DFT results

Q: What does r2SCAN give for wurtzite BeSe (P63mc) (remark: signs depend on the cell's orientation)?
A: The linear electrooptic coefficient r33 (electronic only) is -0.69 pm/V and the linear electrooptic coefficient r51 (electronic only) is 0.18 pm/V.

Q: What does r2SCAN give for GaPO3Se (No. 1) (remark: signs depend on the cell's orientation)?
A: The linear electrooptic coefficient r53 (electronic only) is -1.31 pm/V, the linear electrooptic coefficient r31 (electronic only) is -1.02 pm/V, the linear electrooptic coefficient r62 (electronic only) is 0.88 pm/V, the linear electrooptic coefficient r21 (electronic only) is 0.98 pm/V, the linear electrooptic coefficient r13 (electronic only) is 0.15 pm/V and the linear electrooptic coefficient r63 (electronic only) is -0.55 pm/V.

Task: estimate the r2SCAN and r2SCAN+rVV10 result for Cd(OH)Cl (P63mc) (remark: signs depend on the cell's orientation).
Answer: linear electrooptic coefficient r33 (electronic only) -1.39 pm/V, linear electrooptic coefficient r51 (electronic only) 0.28 pm/V and linear electrooptic coefficient r13 (electronic only) 0.27 pm/V

Q: What does r2SCAN and r2SCAN+rVV10 give for Sr2SiSe4 (Ama2) (remark: signs depend on the cell's orientation)?
A: The linear electrooptic coefficient r23 (electronic only) is 2.07 pm/V, the linear electrooptic coefficient r51 (electronic only) is -1.72 pm/V, the linear electrooptic coefficient r42 (electronic only) is 1.96 pm/V, the linear electrooptic coefficient r13 (electronic only) is -1.75 pm/V and the linear electrooptic coefficient r33 (electronic only) is 0.69 pm/V.

Q: What does r2SCAN give for ZnBeGe2N4 (I-4) (remark: signs depend on the cell's orientation)?
A: The linear electrooptic coefficient r41 (electronic only) is 0.66 pm/V, the linear electrooptic coefficient r63 (electronic only) is 0.68 pm/V, the linear electrooptic coefficient r13 (electronic only) is -0.04 pm/V and the linear electrooptic coefficient r51 (electronic only) is -0.04 pm/V.

Q: What does r2SCAN give for PdSi3P4 (No. 121) (remark: signs depend on the cell's orientation)?
A: The linear electrooptic coefficient r41 (electronic only) is 0.30 pm/V and the linear electrooptic coefficient r63 (electronic only) is 0.32 pm/V.